Simulation summary

C9H7ClF3NO4S [P-1] by r²SCAN+rVV10 shifted to the HSE06 gap => refractive index extrapolated to infinite wavelength 1.71, ε_∞ 2.93, index of refraction at 589 nm 1.76, birefringence in the long-wavelength limit 0.356, birefringence at 589 nm 0.400, Abbe value 21
tetragonal MgBaSbF [P4/nmm] by r²SCAN+rVV10 shifted to the HSE06 gap => refractive index extrapolated to infinite wavelength 2.62, ε_∞ 6.86, index of refraction at 589 nm 2.94, birefringence in the long-wavelength limit 0.102, birefringence at 589 nm 0.177, direct absorption edge (α = 1 μm⁻¹) 2.74 eV
monoclinic NiCrP2O8 [P2_1/m] by r²SCAN+U shifted to the HSE06 gap => refractive index extrapolated to infinite wavelength 2.18, ε_∞ 4.75, index of refraction at 589 nm 2.67, birefringence in the long-wavelength limit 0.496, birefringence at 589 nm 1.759, direct absorption edge (α = 1 μm⁻¹) 1.70 eV
monoclinic Li4NiWO6 (lithium nickel tungsten oxide) [C2] by r²SCAN+U shifted to the HSE06 gap => refractive index extrapolated to infinite wavelength 2.04, ε_∞ 4.16, index of refraction at 589 nm 2.10, birefringence in the long-wavelength limit 0.078, birefringence at 589 nm 0.090, Abbe value 24
rhombohedral Bi2Pb3Se2S4 [R-3m] by r²SCAN shifted to the HSE06 gap+SOC => refractive index extrapolated to infinite wavelength 4.31, ε_∞ 18.6, index of refraction at 589 nm 4.69, birefringence in the long-wavelength limit 0.239, birefringence at 589 nm 0.237, direct absorption edge (α = 1 μm⁻¹) 0.57 eV
trigonal ZnMnSe2 (zinc manganese selenide) [P3m1] by r²SCAN shifted to the HSE06 gap => refractive index extrapolated to infinite wavelength 2.43, ε_∞ 5.89, index of refraction at 589 nm 2.60, birefringence in the long-wavelength limit 0.020, birefringence at 589 nm 0.030, direct absorption edge (α = 1 μm⁻¹) 2.70 eV
NaY3SiS7 [P63] by r²SCAN shifted to the HSE06 gap => refractive index extrapolated to infinite wavelength 2.47, ε_∞ 6.08, index of refraction at 589 nm 2.59, birefringence in the long-wavelength limit 0.021, birefringence at 589 nm 0.022, Abbe value 16
Rb2Eu2BiSb [P4mm] by r²SCAN+rVV10 shifted to the HSE06 gap => refractive index extrapolated to infinite wavelength 2.49, ε_∞ 6.21, index of refraction at 589 nm 2.27, birefringence in the long-wavelength limit 0.151, birefringence at 589 nm 0.256, direct absorption edge (α = 1 μm⁻¹) 1.58 eV